Simulation summary

When RbRhAs (P4/nmm) is calculated with r2SCAN+rVV10, the electron occupation of the 4p subshell per rubidium atom is 6.0, the centre of gravity of the occupied Rb 4p states with respect to the Fermi energy is -12.95 eV, the electron occupation of the 4d subshell per rhodium atom is 8.3, the centre of gravity of the occupied Rh 4d states with respect to the Fermi energy is -3.45 eV, the electron occupation of the 4s subshell per arsenic atom is 1.7 and the centre of gravity of the occupied As 4s states with respect to the Fermi energy is -11.87 eV.
We ran r2SCAN+rVV10 on Ca2Au2BiSb (Pm) and found that its electron occupation of the 5d subshell per gold atom is 9.8, its centre of gravity of the occupied Au 5d states with respect to the Fermi energy is -5.44 eV, its electron occupation of the 6s subshell per bismuth atom is 1.8, its centre of gravity of the occupied Bi 6s states with respect to the Fermi energy is -11.67 eV, its electron occupation of the 6p subshell per bismuth atom is 4.2 and its centre of gravity of the occupied Bi 6p states with respect to the Fermi energy is -3.05 eV.
We ran r2SCAN+U on AcMo(BO3)2 (R-3) and found that its electron occupation of the 6d subshell per actinium atom is 0.9, its occupied Ac 6d band center relative to the valence band maximum is -4.42 eV, its electron occupation of the 5f subshell per actinium atom is 0.4, its occupied Ac 5f band center relative to the valence band maximum is -3.78 eV, its electron occupation of the 4d subshell per molybdenum atom is 4.0 and its occupied Mo 4d band center relative to the valence band maximum is -2.48 eV.
We ran r2SCAN+U+rVV10 on HgMn2SnCl8 (P2/m) and found that its electron occupation of the 5p subshell per tin atom is 1.3, its electron occupation of the 3p subshell per chlorine atom is 5.6 and its occupied Cl 3p band center relative to the valence band maximum is -2.98 eV.
We ran r2SCAN+rVV10 on GaGeI3 (Cmcm) and found that its electron occupation of the 5p subshell per iodine atom is 5.1 and its occupied I 5p band center relative to the valence band maximum is -2.14 eV.
When Pt4Au (Immm) is calculated with r²SCAN, the electron occupation of the 5d subshell per platinum atom is 9.0, the centre of gravity of the occupied Pt 5d states with respect to the Fermi energy is -3.15 eV, the electron occupation of the 5d subshell per gold atom is 9.7 and the centre of gravity of the occupied Au 5d states with respect to the Fermi energy is -4.37 eV.
When Sc8C3NS3 (R-3m) is calculated with r²SCAN, the electron occupation of the 3d subshell per scandium atom is 1.7, the centre of gravity of the occupied Sc 3d states with respect to the Fermi energy is -2.90 eV, the electron occupation of the 2p subshell per carbon atom is 3.5, the centre of gravity of the occupied C 2p states with respect to the Fermi energy is -2.32 eV, the electron occupation of the 2p subshell per nitrogen atom is 4.3 and the centre of gravity of the occupied N 2p states with respect to the Fermi energy is -3.81 eV.
When Hf2V4Zn3C3 (C2/c) is calculated with r²SCAN, the electron occupation of the 5d subshell per hafnium atom is 3.2, the centre of gravity of the occupied Hf 5d states with respect to the Fermi energy is -2.81 eV, the electron occupation of the 3d subshell per vanadium atom is 3.9, the centre of gravity of the occupied V 3d states with respect to the Fermi energy is -2.39 eV, the electron occupation of the 3d subshell per zinc atom is 9.9 and the centre of gravity of the occupied Zn 3d states with respect to the Fermi energy is -7.18 eV.
When V2(PO4)3 (P21/c) is calculated with r2SCAN+U, the electron occupation of the 3d subshell per vanadium atom is 2.8, the occupied V 3d band center relative to the valence band maximum is -4.69 eV, the electron occupation of the 3p subshell per phosphorus atom is 1.0, the occupied P 3p band center relative to the valence band maximum is -6.29 eV, the electron occupation of the 2p subshell per oxygen atom is 4.9 and the occupied O 2p band center relative to the valence band maximum is -4.07 eV.
We ran r2SCAN+U on CaCo2O4 (I41/a) and found that its electron occupation of the 3d subshell per cobalt atom is 7.0, its occupied Co 3d band center relative to the valence band maximum is -3.37 eV, its electron occupation of the 2p subshell per oxygen atom is 5.1 and its occupied O 2p band center relative to the valence band maximum is -2.62 eV.
When Lu2Cu2O5 (Pna21) is calculated with r²SCAN, the electron occupation of the 2p subshell per oxygen atom is 5.0 and the occupied O 2p band center relative to the valence band maximum is -3.28 eV.
We ran r²SCAN on ZrTi2Ni3PdAs4 (Pm) and found that its electron occupation of the 4d subshell per palladium atom is 9.2, its centre of gravity of the occupied Pd 4d states with respect to the Fermi energy is -3.91 eV, its electron occupation of the 4s subshell per arsenic atom is 1.6, its centre of gravity of the occupied As 4s states with respect to the Fermi energy is -12.21 eV, its electron occupation of the 4p subshell per arsenic atom is 3.8 and its centre of gravity of the occupied As 4p states with respect to the Fermi energy is -4.38 eV.
We ran r²SCAN on Pd8InGa2 (C2/m) and found that its electron occupation of the 4d subshell per palladium atom is 9.3, its centre of gravity of the occupied Pd 4d states with respect to the Fermi energy is -2.81 eV, its electron occupation of the 5s subshell per indium atom is 1.1, its centre of gravity of the occupied In 5s states with respect to the Fermi energy is -6.30 eV, its electron occupation of the 5p subshell per indium atom is 2.0 and its centre of gravity of the occupied In 5p states with respect to the Fermi energy is -3.51 eV.
When LaY3Pd12 (P4/mmm) is calculated with r²SCAN, the electron occupation of the 5d subshell per lanthanum atom is 2.2, the centre of gravity of the occupied La 5d states with respect to the Fermi energy is -2.97 eV, the electron occupation of the 4f subshell per lanthanum atom is 0.3, the centre of gravity of the occupied La 4f states with respect to the Fermi energy is -2.44 eV, the electron occupation of the 4d subshell per yttrium atom is 1.9 and the centre of gravity of the occupied Y 4d states with respect to the Fermi energy is -2.78 eV.
We ran r2SCAN+U+rVV10 on K3Cu2PdBr9 (P-3m1) and found that its electron occupation of the 4p subshell per bromine atom is 5.5 and its centre of gravity of the occupied Br 4p states with respect to the Fermi energy is -2.33 eV.
We ran r²SCAN on Cu8Au4Ga (Pmm2) and found that its electron occupation of the 4p subshell per gallium atom is 2.6 and its centre of gravity of the occupied Ga 4p states with respect to the Fermi energy is -3.86 eV.